Simulation summary

When TiSi [C2/c] is calculated with HSE06 hybrid DFT, the cell volume (Z = 4) is 116.5 Å³ and the volume per atom is 14.57 Å³.

When Li2SrSiS4 [I-42m] is calculated with r2SCAN meta-GGA, the volume of the conventional unit cell is 327.7 Å³ and the number of atoms in the cell is 16.

We ran DFT (PBEsol) on SnGeSi4 [Cm] and found that its unit cell volume is 269.9 Å³, its number of atoms in the cell is 12 and its volume per atom is 22.49 Å³.

When La2O3 [R-3c] is calculated with r2SCAN meta-GGA, the cell volume (hexagonal axes) is 528.9 Å³, the number of atoms in the cell is 30 and the volume per atom is 17.63 Å³.

When Sr3CaZn2W2O12 [P1] is calculated with PET-OMAD-S (machine-learned potential), the volume of the conventional unit cell is 244.2 Å³ and the number of formula units Z is 1.

We ran r2SCANh on Y17BiIr6O36 [P1] and found that its unit cell volume (Z = 1) is 820.2 Å³.

We ran SevenNet-l3i5 (machine-learned potential) on SnGeSi4O12 [C2] and found that its volume of the conventional unit cell (36 atoms) is 509.8 Å³ and its volume per atom is 14.16 Å³.

When AgGa3Al12 [P4/mmm] is calculated with r2SCAN meta-GGA, the conventional cell volume is 267.2 Å³ and the number of formula units Z is 1.

We ran r2SCAN+D4 on HfNbHS4 [P63/mmc] and found that its cell volume (14 atoms) is 256.1 Å³.

When NbMoN [P4/nmm] is calculated with HSE06 hybrid DFT, the cell volume (6 atoms) is 73.10 Å³.

When DyRu2Si2 [I4/mmm] is calculated with DFT (PBE), the cell volume V is 167.1 Å³ and the number of atoms in the cell is 10.

When Ni2AuSn [F-43m] is calculated with MACE-MPA-0 (machine-learned potential), the unit-cell volume is 244.1 Å³ and the number of atoms in the cell is 16.

We ran r2SCAN meta-GGA on YIrP2 [I-4m2] and found that its unit cell volume is 145.2 Å³, its number of formula units Z is 2 and its volume per atom is 18.14 Å³.

We ran HSE06 hybrid DFT on MgLa3Ru [Pm-3m] and found that its cell volume (5 atoms) is 170.0 Å³.

We ran r2SCAN meta-GGA on Mg32WPt16Sn15 [Fmm2] and found that its cell volume V is 4961 Å³, its number of formula units Z is 4 and its volume per atom is 19.38 Å³.

We ran DFT (PBEsol) on CdRh2Zn [Fm-3m] and found that its unit cell volume is 233.8 Å³, its number of formula units Z is 4 and its volume per atom is 14.61 Å³.

We ran PET-OMat-S (machine-learned potential) on HfRhNiCu [Pmmm] and found that its unit-cell volume is 56.28 Å³, its number of atoms in the cell is 4 and its volume per atom is 14.07 Å³.

We ran MACE-MPA-0 (machine-learned potential) on Ba2Mo2NO5 [P4/mmm] and found that its cell volume V (Z = 1) is 142.1 Å³.

When VNi7 [P-6m2] is calculated with SevenNet-l3i5 (machine-learned potential), the unit cell volume is 86.90 Å³ and the number of formula units Z is 1.

When KTiON [Pca21] is calculated with r2SCANh, the volume of the unit cell (Z = 16) is 1039 Å³ and the volume per atom is 16.24 Å³.

When Cd3TiO5 [P3m1] is calculated with HSE06 hybrid DFT, the unit cell volume (Z = 1) is 113.6 Å³.

When Nb3Sb2Se5 [I-43m] is calculated with HSE06 hybrid DFT, the unit cell volume is 808.8 Å³ and the number of atoms in the cell is 40.

When Hf2Nb2N3 [Imm2] is calculated with r2SCAN+SOC, the unit cell volume is 175.8 Å³ and the number of formula units Z is 2.

We ran DFT (PBE) on TaMoCo3Ni3 [Pm] and found that its volume of the conventional unit cell is 95.16 Å³ and its number of formula units Z is 1.

When Ga2SeS [P-3m1] is calculated with PBE+D3(BJ), the cell volume (8 atoms) is 185.3 Å³.

We ran MS-B86bl on Zr3Au2 [I4/mmm] and found that its conventional cell volume is 204.5 Å³ and its number of atoms in the cell is 10.

When Ag2F3 [P4/mmm] is calculated with r2SCAN meta-GGA, the unit cell volume is 87.83 Å³ and the number of formula units Z is 1.

We ran r2SCAN meta-GGA on OsPt5 [Cmmm] and found that its unit cell volume (12 atoms) is 180.7 Å³ and its volume per atom is 15.06 Å³.

We ran DFT-LDA on Hf6NiBi2 [P-62m] and found that its cell volume V (Z = 1) is 182.4 Å³ and its volume per atom is 20.27 Å³.

We ran r2SCAN meta-GGA on CaLa2S4 [I-42d] and found that its cell volume V is 660.2 Å³ and its number of atoms in the cell is 28.

We ran r2SCAN meta-GGA on Pa3Pt [P42/mcm] and found that its conventional cell volume (Z = 4) is 372.8 Å³.

When Sr2ZrNbO6 [P4/mmm] is calculated with PET-OMat-S (machine-learned potential), the cell volume V (10 atoms) is 141.2 Å³.